Calculated properties

güggenite (Cu2MgO3), (001) surface plane, top layer Mg, then O and 2 Cu by r2SCAN → local moment on the copper atoms nearest the surface 0.56 μB
Rb2Li2TeSe in Imma, +2% uniaxial strain along [001], other dimensions held by r2SCAN → softest optical mode frequency at q = 0 (negative if unstable) 54.56 cm-1, direction-averaged optical dielectric constant 3.906, direction-averaged n(0) 1.976
manganese disulfide in P-3m1 by r2SCAN+rVV10 → energy above hull (E_hull) 0.0 meV per atom, crystal binding energy relative to isolated atoms 4.00 eV per atom, ρ 3.62 g/cm3; vs measured: MnS2 (cubic, Pa-3): density 3.463 g/cm³
NaCuPS4 in I4/mcm by r2SCAN → zz component of the Na electric-field-gradient tensor in its principal axis system 0.36 ×10²¹ V/m², EFG asymmetry parameter η at the Na site 0.00, absolute value of the nuclear quadrupole coupling constant of sodium 0.910 MHz, position of the highest-frequency peak in the sodium NQR spectrum 0.455 MHz, zz component of the Cu electric-field-gradient tensor in its principal axis system -1.77 ×10²¹ V/m², EFG asymmetry parameter η at the Cu site 0.41
CaB2S4 in Cc by r2SCAN → average net Bader charge per Ca atom 1.59 e, average net Bader charge per B atom 1.71 e, average net Bader charge per S atom -1.25 e
C15H16N2O4 in P-1 by r2SCAN+rVV10 shifted to the HSE06 gap → n(589 nm) at 40° from the b axis 1.54, 589 nm refractive index for polarization 34° off the c-axis 1.91, n(589 nm) at 53° from the b axis 1.92
Ca2GaGe3 in Cm by r2SCAN → interband contribution to ε2 at 3 eV 18, interband contribution to ε2 at 5 eV 6.1
Cs2CaHgSb2 in Ibam by r2SCAN+rVV10 → zz component of the Cs electric-field-gradient tensor in its principal axis system -4.47 ×10²¹ V/m², EFG asymmetry parameter η at the Cs site 0.33, absolute value of the nuclear quadrupole coupling constant of cesium 0.371 MHz, position of the highest-frequency peak in the cesium NQR spectrum 0.079 MHz, zz component of the Ca electric-field-gradient tensor in its principal axis system 1.92 ×10²¹ V/m², EFG asymmetry parameter η at the Ca site 0.80
InAlPSb in P2_1/m, (010) surface plane, 9.9 Å thick by HSE06 → work function φ 4.5 eV
Tl3CaCu2F9 in P-3m1 by r2SCAN → shortest Cu–F bond length 2.02 Å, shortest Ca–F bond length 2.24 Å, shortest Tl–F bond length 2.92 Å
hexagonal BN(0001) grown on SiGe(110) by r2SCAN+rVV10 → interfacial work of separation 0.26 J/m², d_min (film–substrate) 3.40 Å, interface dipole Δ -0.34 eV
BaCu4SbAs2 in P4/mmm by r2SCAN → calculated energy gap 0.0 eV
amorphous hafnium magnesium oxynitride (Hf0.93Mg0.07O1.333N0.398) by r2SCAN+rVV10 (remark: a learned potential made the glass) → mass density 9.463 g/cm3, Young's modulus of elasticity 148.633 GPa, average cation coordination 6.019, average bond length 2.118 Å, formation energy -3.196 eV per atom
CaAg2SnBr6 in R-3 by HSE06 → calculated minimum direct energy gap 3.83 eV, calculated band-gap energy (incl. SOC) 3.64 eV, calculated minimum direct band gap with spin-orbit coupling 3.72 eV
arsenic triselenide in P2_1/c, temperature: 300 by HSE06+D3 → lattice thermal conductivity along the c axis at 300 K (BTE, HSE06) 3.48 W m⁻¹ K⁻¹; vs measured: As2Se3 (phase not stated): thermal conductivity 1.4 W/(m K) (polycrystal, 300 K, approximate value)
C7H6FNO in P2_1/c by r2SCAN+rVV10 → electron effective mass for density of states calculations 3.2 m_e, CB effective density of states at 300 K 1.4e+20 cm^-3, splitting between the lowest and second-lowest conduction bands 0.02 eV, effective mass (holes) 7.4 m_e, valence band DOS mass 9.8 m_e, effective density of states for holes at T = 300 K 7.7e+20 cm^-3
Sr2GaGeP in P21/m by r2SCAN+SOC (remark: The undoped crystal's own electrons and holes change the coefficient by 10 μV/K or more up to 10¹⁸ per cm³ at 300 K, up to 10¹⁹ at 600 K and up to 10²⁰ at 900 K, and the second set's often at heavier doping and lower temperature too. Those values hang on the gap, and on giving electrons and holes the same relaxation time. r2SCAN usually makes a gap too narrow. HSE06 gives these bands a gap of 0.39 eV) → intrinsic thermopower along the most conductive direction at 300 K 171 uV/K, intrinsic thermopower along the most conductive direction at 600 K 108 uV/K, intrinsic thermopower along the most conductive direction at 900 K 84 uV/K, thermopower S at 300 K (undoped, direction of second-highest electrical conductivity) -232 uV/K, thermopower S at 600 K (undoped, direction of second-highest electrical conductivity) -156 uV/K, thermopower S at 900 K (undoped, direction of second-highest electrical conductivity) -117 uV/K
wurtzite boron phosphide in P6_3mc by r2SCAN+SOC → intrinsic σ/τ along the a axis at 600 K 4.8e-05 ×10¹⁸ per Ω m s, intrinsic σ/τ along the a axis at 900 K 0.0051 ×10¹⁸ per Ω m s, intrinsic σ/τ along c at 600 K 5.3e-05 ×10¹⁸ per Ω m s, intrinsic σ/τ along c at 900 K 0.0047 ×10¹⁸ per Ω m s
Ba5Al2As6 in Pbam by r2SCAN+rVV10 → energy above hull (E_hull) 66 meV per atom, crystal binding energy relative to isolated atoms 4.01 eV per atom, ρ 4.95 g/cm3
MgCrSF5 in P1 by r2SCAN+U → elastic stiffness constant C24 0.1 GPa, elastic stiffness constant C25 -6.5 GPa, elastic stiffness constant C26 -1.8 GPa, elastic stiffness constant C34 -0.7 GPa, elastic stiffness constant C35 -14.8 GPa, elastic stiffness constant C36 0.0 GPa
MgCd3Se2Te2 in P3m1 by PET-OMat-S (machine-learned potential) → elastic constant C44 11.88 GPa, ν_VRH 0.342, aggregate compressional wave velocity VP 3.413 km s⁻¹, transverse elastic wave velocity in the polycrystal 1.671 km s⁻¹, Debye temperature derived from elastic moduli 174.9 K
Sr2WN3 in P-1 by r2SCAN → one-dimensional rms displacement of Sr atoms at 0 K 0.041 Å, one-dimensional rms displacement of W atoms at 0 K 0.028 Å, one-dimensional rms displacement of N atoms at 0 K 0.062 Å
Pb(SCN)2 in C2/c by r2SCAN+rVV10 → energy above hull (E_hull) 250 meV per atom, crystal binding energy relative to isolated atoms 4.85 eV per atom, ρ 4.18 g/cm3, SOC-corrected formation energy 0.090 eV per atom; vs measured: density 3.82 g/cm³ (given as specific gravity), formation enthalpy 27.5 kcal/mol (298 K)
Ba3Sr3Se2Te4 in C2 by HSE06 → calculated energy gap 2.5 eV